Computed values

Sc2SnTe4 in C2/m / r2SCANh / ΔH_f: -1.1 eV atom⁻¹
BiGaS3 in P21/m / AMSET without the carriers' screening of phonons (r2SCAN's bands fitted to HSE06's, with spin-orbit coupling) / AMSET-calculated electron mobility μ_e at 600 K: 9 cm²/Vs / (S²σ)_max (n-type, T = 600 K, AMSET): 3.9 μW/(cm K²) / n-type Seebeck coefficient S (10¹⁹ cm⁻³, 600 K, AMSET): -368 μV/K / ZT at optimal n-type doping (T = 600 K, assumed κ_L): 0.21 / electron drift mobility along the second-best axis at T = 600 K from AMSET: 10 cm²/Vs / polar optical phonon scattering rate of electrons in the pure crystal at 600 K: 277.1 per ps